First-principles data

crystal	symmetry	theory	result
BaZnCl$_4$	Pnna, no. 52	r2SCAN+rVV10 shifted to the HSE06 gap	static index of refraction (electronic only) 1.73; optical permittivity ε$_{opt}$ 2.98; index of refraction at 589 nm 1.75; long-wavelength refractive-index anisotropy 0.022; birefringence (λ = 589 nm) 0.023; Abbe value 46
Na2HgCl4	Cmmm	r2SCAN+rVV10 shifted to the HSE06 gap	static index of refraction (electronic only) 1.77; optical permittivity ε$_{opt}$ 3.13; index of refraction at 589 nm 1.81; long-wavelength refractive-index anisotropy 0.026; birefringence (λ = 589 nm) 0.029; Abbe value 28
Rb$_3$GaBi$_2$	Ibam, no. 72	r2SCAN+rVV10 shifted to the HSE06 gap	static index of refraction (electronic only) 3.18; optical permittivity ε$_{opt}$ 10.1; index of refraction at 589 nm 3.11; long-wavelength refractive-index anisotropy 0.199; birefringence (λ = 589 nm) 0.974; direct absorption onset at α = 1 μm⁻¹ 0.64 eV
C$_{14}$H$_{18}$Cl$_2$N$_2$	C2, no. 5	r2SCAN+rVV10 shifted to the HSE06 gap	static index of refraction (electronic only) 1.76; optical permittivity ε$_{opt}$ 3.11; index of refraction at 589 nm 1.81; long-wavelength refractive-index anisotropy 0.191; birefringence (λ = 589 nm) 0.219; Abbe value 26
TlMnInBr$_6$	P$\bar{3}$1c, no. 163	r2SCAN+U+rVV10 shifted to the HSE06 gap	static index of refraction (electronic only) 1.98; optical permittivity ε$_{opt}$ 3.92; index of refraction at 589 nm 2.05; long-wavelength refractive-index anisotropy 0.001; birefringence (λ = 589 nm) 0.001; Abbe value 17
KSr(BH$_4$)$_3$	Pna2$_1$, no. 33	r2SCAN shifted to the HSE06 gap	static index of refraction (electronic only) 1.57; optical permittivity ε$_{opt}$ 2.47; index of refraction at 589 nm 1.59; long-wavelength refractive-index anisotropy 0.004; birefringence (λ = 589 nm) 0.005; Abbe value 47
Ba$_3$La$_7$Cr$_7$Ti$_3$O$_{30}$	P1, no. 1	r2SCAN+U shifted to the HSE06 gap	static index of refraction (electronic only) 2.23; optical permittivity ε$_{opt}$ 4.98; index of refraction at 589 nm 2.30; long-wavelength refractive-index anisotropy 0.022; birefringence (λ = 589 nm) 0.025; Abbe value 24
Pb$_2$TiVO$_6$	I4mm, no. 107	r2SCAN+U shifted to the HSE06 gap	static index of refraction (electronic only) 2.26; optical permittivity ε$_{opt}$ 5.09; index of refraction at 589 nm 2.33; long-wavelength refractive-index anisotropy 0.082; birefringence (λ = 589 nm) 0.082; Abbe value 25
KNa$_2$IrN$_2$	Pnnm, no. 58	r2SCAN shifted to the HSE06 gap	static index of refraction (electronic only) 2.15; optical permittivity ε$_{opt}$ 4.62; index of refraction at 589 nm 2.29; long-wavelength refractive-index anisotropy 0.392; birefringence (λ = 589 nm) 0.475; Abbe value 11
C$_{10}$H$_{10}$N$_2$O$_8$S$_2$Zn	P$\bar{1}$, no. 2	r2SCAN+rVV10 shifted to the HSE06 gap	static index of refraction (electronic only) 1.73; optical permittivity ε$_{opt}$ 3.00; index of refraction at 589 nm 1.77; long-wavelength refractive-index anisotropy 0.311; birefringence (λ = 589 nm) 0.355; Abbe value 24
Ba$_2$Sr$_6$MnTi$_7$O$_{24}$	Cmm2, no. 35	r2SCAN+U shifted to the HSE06 gap	static index of refraction (electronic only) 2.25; optical permittivity ε$_{opt}$ 5.04; index of refraction at 589 nm 2.34; long-wavelength refractive-index anisotropy 0.003; birefringence (λ = 589 nm) 0.005; Abbe value 17
KSnH	P2$_1$/m, no. 11	r2SCAN+rVV10 shifted to the HSE06 gap	static index of refraction (electronic only) 2.85; optical permittivity ε$_{opt}$ 8.12; index of refraction at 589 nm 3.42; long-wavelength refractive-index anisotropy 1.113; birefringence (λ = 589 nm) 2.037; direct absorption onset at α = 1 μm⁻¹ 0.92 eV
LiTl$_2$SbSe$_4$	I$\bar{4}$, no. 82	r2SCAN+rVV10 shifted to the HSE06 gap	static index of refraction (electronic only) 2.77; optical permittivity ε$_{opt}$ 7.69; index of refraction at 589 nm 3.45; long-wavelength refractive-index anisotropy 0.238; birefringence (λ = 589 nm) 0.496; direct absorption onset at α = 1 μm⁻¹ 1.98 eV
LiCa$_2$FeN$_2$	P4$_2$/mnm, no. 136	r2SCAN shifted to the HSE06 gap	static index of refraction (electronic only) 2.59; optical permittivity ε$_{opt}$ 6.69; index of refraction at 589 nm 3.31; long-wavelength refractive-index anisotropy 0.023; birefringence (λ = 589 nm) 0.389; direct absorption onset at α = 1 μm⁻¹ 2.09 eV
Na3Tl3HgBr8	R-3m	r2SCAN+rVV10 shifted to the HSE06 gap	static index of refraction (electronic only) 1.97; optical permittivity ε$_{opt}$ 3.87; index of refraction at 589 nm 2.04; long-wavelength refractive-index anisotropy 0.070; birefringence (λ = 589 nm) 0.081; Abbe value 18
ordered AlAs$_{0.5}$P$_{0.5}$	P$\bar{4}$m2, no. 115	r2SCAN shifted to the HSE06 gap	static index of refraction (electronic only) 2.76; optical permittivity ε$_{opt}$ 7.63; index of refraction at 589 nm 2.97; long-wavelength refractive-index anisotropy 0.005; birefringence (λ = 589 nm) 0.007; direct absorption onset at α = 1 μm⁻¹ 3.59 eV
LiHg$_2$AlS$_4$	I$\bar{4}$, no. 82	r2SCAN shifted to the HSE06 gap	static index of refraction (electronic only) 2.38; optical permittivity ε$_{opt}$ 5.66; index of refraction at 589 nm 2.57; long-wavelength refractive-index anisotropy 0.057; birefringence (λ = 589 nm) 0.073; direct absorption onset at α = 1 μm⁻¹ 2.51 eV
Rb4CdF6	R-3c	r2SCAN shifted to the HSE06 gap	static index of refraction (electronic only) 1.46; optical permittivity ε$_{opt}$ 2.13; index of refraction at 589 nm 1.47; long-wavelength refractive-index anisotropy 0.004; birefringence (λ = 589 nm) 0.005; Abbe value 86
AgGaCl$_4$	I$\bar{4}$, no. 82	r2SCAN+rVV10 shifted to the HSE06 gap	static index of refraction (electronic only) 1.75; optical permittivity ε$_{opt}$ 3.06; index of refraction at 589 nm 1.78; long-wavelength refractive-index anisotropy 0.007; birefringence (λ = 589 nm) 0.007; Abbe value 40
Tl$_3$TbBi$_2$Te$_6$	C2/m, no. 12	r2SCAN+rVV10 shifted to the HSE06 gap	static index of refraction (electronic only) 4.00; optical permittivity ε$_{opt}$ 16.0; index of refraction at 589 nm 6.42; long-wavelength refractive-index anisotropy 0.035; birefringence (λ = 589 nm) 0.632; direct absorption onset at α = 1 μm⁻¹ 1.44 eV
C10H9BrCuNS	P-1	r2SCAN+rVV10 shifted to the HSE06 gap	static index of refraction (electronic only) 1.89; optical permittivity ε$_{opt}$ 3.57; index of refraction at 589 nm 1.96; long-wavelength refractive-index anisotropy 0.420; birefringence (λ = 589 nm) 0.495; Abbe value 16
LiPaF$_6$	R$\bar{3}$, no. 148	r2SCAN shifted to the HSE06 gap	static index of refraction (electronic only) 1.52; optical permittivity ε$_{opt}$ 2.31; index of refraction at 589 nm 1.53; long-wavelength refractive-index anisotropy 0.001; birefringence (λ = 589 nm) 0.001; Abbe value 67
Rb$_3$CeU$_2$O$_9$	P3m1, no. 156	r2SCAN+U shifted to the HSE06 gap	static index of refraction (electronic only) 2.05; optical permittivity ε$_{opt}$ 4.21; index of refraction at 589 nm 2.12; long-wavelength refractive-index anisotropy 0.001; birefringence (λ = 589 nm) 0.001; Abbe value 22
La2CuInS5	Pnma	r2SCAN shifted to the HSE06 gap	static index of refraction (electronic only) 2.74; optical permittivity ε$_{opt}$ 7.53; index of refraction at 589 nm 3.13; long-wavelength refractive-index anisotropy 0.030; birefringence (λ = 589 nm) 0.251; direct absorption onset at α = 1 μm⁻¹ 2.07 eV
Ag₃RhCl₆ (silver rhodium chloride)	No. 14	r2SCAN shifted to the HSE06 gap	static index of refraction (electronic only) 2.27; optical permittivity ε$_{opt}$ 5.13; index of refraction at 589 nm 2.45; long-wavelength refractive-index anisotropy 0.085; birefringence (λ = 589 nm) 0.124; direct absorption onset at α = 1 μm⁻¹ 2.86 eV
C$_{14}$H$_9$BrN$_2$O$_2$	P2$_1$, no. 4	r2SCAN+rVV10 shifted to the HSE06 gap	static index of refraction (electronic only) 1.87; optical permittivity ε$_{opt}$ 3.51; index of refraction at 589 nm 1.95; long-wavelength refractive-index anisotropy 0.101; birefringence (λ = 589 nm) 0.107; Abbe value 15
ErSeF	Pnma, no. 62	r2SCAN shifted to the HSE06 gap	static index of refraction (electronic only) 2.23; optical permittivity ε$_{opt}$ 5.00; index of refraction at 589 nm 2.35; long-wavelength refractive-index anisotropy 0.144; birefringence (λ = 589 nm) 0.159; Abbe value 14
double perovskite Sr$_2$HoNbO$_6$	-	r2SCAN shifted to the HSE06 gap	static index of refraction (electronic only) 2.01; optical permittivity ε$_{opt}$ 4.03; index of refraction at 589 nm 2.05; long-wavelength refractive-index anisotropy 0.009; birefringence (λ = 589 nm) 0.010; Abbe value 32
CsF$_3$	R$\bar{3}$m, no. 166	r2SCAN shifted to the HSE06 gap	static index of refraction (electronic only) 1.81; optical permittivity ε$_{opt}$ 3.26; index of refraction at 589 nm 1.90; long-wavelength refractive-index anisotropy 0.978; birefringence (λ = 589 nm) 1.175; direct absorption onset at α = 1 μm⁻¹ 4.23 eV
CdCl2-type NiO$_2$	-	r2SCAN+U+rVV10 shifted to the HSE06 gap	static index of refraction (electronic only) 2.93; optical permittivity ε$_{opt}$ 8.61; index of refraction at 589 nm 3.29; long-wavelength refractive-index anisotropy 0.664; birefringence (λ = 589 nm) 0.816; Abbe value 6.2
C$_8$H$_{14}$CuN$_4$O$_8$	P2$_1$/c, no. 14	r2SCAN+rVV10 shifted to the HSE06 gap	static index of refraction (electronic only) 1.62; optical permittivity ε$_{opt}$ 2.64; index of refraction at 589 nm 1.64; long-wavelength refractive-index anisotropy 0.265; birefringence (λ = 589 nm) 0.280; Abbe value 49
C$_4$H$_9$NO	P2$_1$/c, no. 14	r2SCAN+rVV10 shifted to the HSE06 gap	static index of refraction (electronic only) 1.57; optical permittivity ε$_{opt}$ 2.45; index of refraction at 589 nm 1.58; long-wavelength refractive-index anisotropy 0.103; birefringence (λ = 589 nm) 0.110; Abbe value 62